DFT results

LAK predicts that ScOs2 in P63/mmc has a net magnetic moment of 0.08 μB per atom.

r²SCAN+rVV10 predicts that Fe<sub>2</sub>B(101) (I4/mcm)/Ba<sub>2</sub>Nb<sub>5</sub>O<sub>9</sub>(001) (P4/mmm) has a work of separation of 1.80 J/m², a shortest distance across of 1.95 Å and a contact potential of 1.14 eV.

r²SCAN with HSE06 band edges gives largely disordered ZnZr in contact with ZrO<sub>2</sub> (remark: a learned potential made the glass; doubtful) a hole barrier of 4.251 eV.

HSE06 + spin-orbit coupling predicts that Cd2 S1 Se1 in P3m1 has a undoped Seebeck coefficient (900 K) of -677 μV/K.

DFT-PBEsol predicts that As4 N6 O1 in Pnnm has a bulk modulus of 92 GPa.

PET-OMat-S (machine-learned potential) gives Hf1 In1 Pd2 in P4/mmm a lowest optical phonon at the zone centre (negative if imaginary) of 79.76 cm⁻¹.

DFT-r2SCAN predicts that Au2 Ba1 La1 Zn2 in P-3m1 has an elastic constant (C11) of 95.4 GPa, an elastic constant (C12) of 57.2 GPa, an elastic constant (C13) of 39.9 GPa, an elastic constant (C33) of 63.0 GPa, an elastic constant (C44) of 13.7 GPa and an elastic constant (C14) of 1.4 GPa.

DFT-r2SCAN predicts that Mg3 Y6 Zn1 in P2<sub>1</sub>/m has a mean Bader basin volume (Y) of 25.4 Å³, a mean Bader basin volume (Mg) of 29.9 Å³ and a mean Bader basin volume (Zn) of 35.8 Å³.